First-principles data

Mn2SrCsBr8 (P-3, trigonal); r2SCAN+U+rVV10; magnetisation: 0.25 T; spin polarisation at Fermi level: 100 %
Zn2Fe2Ba2As3P (P4mm, tetragonal), double counting: fixed, kelvin: 600; PBEsol+DMFT at 600 K with a fixed double counting; magnetic ions' share of the states at the poorer edge of the gap by DMFT, taken as 0 if there is no gap or a wide band sets it: 0.00 %
P6_3/mmc Re(10-10)/P6_3mc GaN(10-10) junction; r2SCAN+rVV10; shortest distance across: 1.97 Å; interface dipole: 0.234 eV
Rh2(SeO3)3 (P63/m); r²SCAN; bulk over shear modulus: 1.76; longitudinal sound speed: 3.84 km/s; transverse sound speed: 2.18 km/s; mean sound speed: 2.42 km/s; Debye temperature: 298 K; minimum lattice thermal conductivity: 0.78 W/(m K)
Ru2Si2O9 (P1, triclinic); r2SCAN+rVV10; largest atomic moment: 1.21 μB; magnetisation: 0.00 T
RhMoP2 (P6_3/mmc, hexagonal); r²SCAN; resistivity times mean free path along worst axis: 13.7 ×10⁻¹⁶ Ω m²
In5Pd6Sc (Cmmm, orthorhombic); r²SCAN (remark: metallic, and in good metals electrons carry most of the heat); bulk over shear modulus: 3.55; longitudinal sound speed: 4.28 km/s; transverse sound speed: 1.94 km/s; mean sound speed: 2.18 km/s; Debye temperature: 251 K; minimum lattice thermal conductivity: 0.67 W/(m K)
HfGaSe (P4/nmm, tetragonal); r²SCAN; permittivity at 633 nm (ε1): 6.2; permittivity at 633 nm (ε2): 11
C6H12Ga4O18P6 (P-1, triclinic); r2SCAN+rVV10; elastic constant (C44): 21.9 GPa; elastic constant (C55): 29.2 GPa; elastic constant (C66): 23.6 GPa; elastic constant (C14): -2.0 GPa; elastic constant (C15): 5.2 GPa; elastic constant (C16): 2.4 GPa
Ba2Si (Pnma), holes; r2SCAN + SOC (remark: The undoped crystal's own electrons and holes change the coefficient by 10 μV/K or more up to 10¹⁸ per cm³ at 300 K, up to 10¹⁹ at 600 K and up to 10²⁰ at 900 K, and the second set's often at heavier doping and lower temperature too. Those values, of which some even have their sign reversed, hang on the gap, and on giving electrons and holes the same relaxation time. r2SCAN usually makes a gap too narrow. HSE06 gives these bands a gap of 0.32 eV); Seebeck coefficient at 600 K (doping 1e+19 per cm³): 169 μV/K; Seebeck coefficient at 600 K (doping 1e+20 per cm³): 182 μV/K; Seebeck coefficient at 600 K (doping 1e+21 per cm³): 99 μV/K
Ru2Mg3Y4 (P2/m, monoclinic); r²SCAN; interband ε2 (0.5 eV): 78; interband ε2 (0.75 eV): 50; interband ε2 (1 eV): 34; interband ε2 (1.25 eV): 25; interband ε2 (1.5 eV): 22; interband ε2 (2 eV): 17
TiLi2Ag2S4 (I-42m, tetragonal); LDA; hole mass (harmonic mean over directions): 0.986 m_e